Compound & Space group & System & Functional & Remark & Result \\
\hline
Pb$_2$WO$_5$ & C2/m & - & DFT (r2SCAN) & - & u$_{rms}$(O) along a at 298 K 0.144 Å; b-axis RMS displacement of O at 298 K 0.169 Å; O c-axis RMS displacement at 298 K 0.162 Å \\
YTa$_3$N$_6$ & P2$_1$/m & $\mathrm{Se_{i}}$ & the study of a defect (r²SCAN, against HSE06's band edges) & - & defect formation energy for a midgap Fermi level, minimized over the allowed atomic chemical potentials 5.10 eV; ΔE$_f$ of the interstitial (E$_F$ at mid-gap, μ of the pure element) 4.22 eV \\
LiErSe$_2$ & R-3m & - & DFT (r2SCAN) & - & specific heat at constant volume at 298 K 0.288 J g⁻¹ K⁻¹ \\
AgZn3InS5 & P1 & Mn on Zn's site, site 1a at 0.5 0.94 0.79 & r²SCAN with HSE06 band edges & - & emission linewidth at 300 K for electron capture by the +1 charge state 0.24 eV \\
Ti$_3$VO$_5$ & Cm & - & DFT (r2SCAN) & - & volume 10 A^3/atom \\
SrAlZn$_2$Si$_2$ & P-3m1 & - & hybrid DFT (HSE06) & - & lowest optical-branch frequency at the BZ center (negative for an imaginary mode) 91.28 1/cm \\
Ba$_2$TlTaO$_6$ & Fm-3m & at the lattice parameters of Ra$_2$TlTaO$_6$ & DD-r²SCANH & - & calculated band gap E$_g$ 4.3 eV \\
Pt3Ag2 & - & (0001) film, about 12 Å thick, with Ni for the outermost Pt & HSE12s & doubtful: the run may have ended in a false, metastable or unconverged electronic or spin state & net magnetic moment μ 0.4 μ_B/atom \\
TlCu$_2$Se$_2$ & I4/mmm & - & DFT (r2SCAN) & - & Re(ε) at 633 nm 10; optical dielectric constant (imaginary part, 633 nm) 3.3 \\
NiCu$_4$Zn$_4$ & I4/mmm & - & DFT (r2SCAN) & - & average net Bader charge per Ni atom -0.17 e; average net Bader charge per Cu atom -0.10 e; average net Bader charge per Zn atom 0.14 e \\
Ca$_2$MgTeO$_6$ & C2/m & - & DFT (r2SCAN) & - & bulk modulus B 139 GPa \\
NaGaBi & C2/m & [100]–[010] shear strain: +1.2% & hybrid DFT (HSE06) & - & calculated band gap E$_g$ 0.0 eV \\